First-principles data

We ran BEEF-vdW on the (100) surface of BaZnTiSe4 (P4/nbm) (16.3 Å film) (remark: doubtful: it includes the strain energy of another functional's geometry) and found that its surface energy per unit area is 0.24 J/m².
We ran r2SCAN+rVV10 on the Sr2BeSb2(100) surface (No. 72) and found that its surface energy per unit area is 0.51 J/m².
We ran r²SCAN on the (13-3) surface of MgZn2Se3 (Cc) and found that its surface energy per unit area is 0.46 J/m².
We ran r²SCAN on the ordered Mg2.5Zn0.5Ga(321) surface (No. 140) and found that its surface energy per unit area is 0.76 J/m².
We ran r2SCAN+rVV10 on a (110)-oriented surface of GeS2 (germanium disulphide) (No. 217) and found that its surface energy per unit area is 0.37 J/m².
We ran r2SCAN+rVV10 on the Ag2HgSiTe3Se(010) surface (No. 8) and found that its surface energy per unit area is 0.44 J/m².
When the NaSr3Sb2H(100) surface (No. 71) (4.7 Å thick) is calculated with r²SCAN, the surface energy per unit area is 0.63 J/m².
We ran r²SCAN on the A15 V3Ge(210) surface and found that its surface energy per unit area is 2.29 J/m².
When the ordered Ga0.75Al0.25Sb(100) surface (No. 215) is calculated with r2SCAN+rVV10, the surface energy per unit area is 0.86 J/m².
When the (116) surface of LaGa2Al2 (I4/mmm) is calculated with r²SCAN, the surface energy per unit area is 0.91 J/m².
When the Ba2AuSi(11-20) surface (No. 160) (4.4 Å thick) is calculated with r2SCAN+SOC (remark: doubtful: it includes the strain energy of another functional's geometry), the surface energy per unit area is 0.54 J/m².
We ran r²SCAN on the (010) surface of Ba2CuSn3 (Fmmm) and found that its surface energy per unit area is 0.76 J/m².
When the (111) surface of Zn8Be8Ge15OsN32 (P-4) is calculated with r²SCAN (remark: may be polar), the surface energy per unit area is 2.21 J/m².
We ran r²SCAN on the Mg2AsI6Br(10-13) surface (No. 147) and found that its surface energy per unit area is 0.06 J/m².
We ran r²SCAN on the CaZnSbF(102) surface (No. 129) (ZnF termination above Sb) and found that its surface energy per unit area is 0.41 J/m².
When the CuCrSnS4(110) surface (No. 74) (half a plane of Cu termination above S) is calculated with r²SCAN, the surface energy per unit area is 0.59 J/m².